DFT results

Within r2SCAN+rVV10, BaZnTiSe4 [P4/nbm] (T = 300 K) is found to have a frequency at 50% cumulative lattice thermal conductivity for 100 nm grains of 42 1/cm and a frequency at 90% cumulative lattice thermal conductivity for 100 nm grains of 105 1/cm.

Within r2SCAN, Ba4InTaO8 [Cmmm] (at 600 K) is found to have a frequency at 50% cumulative lattice thermal conductivity for 100 nm grains of 60 1/cm and a frequency at 90% cumulative lattice thermal conductivity for 100 nm grains of 339 1/cm.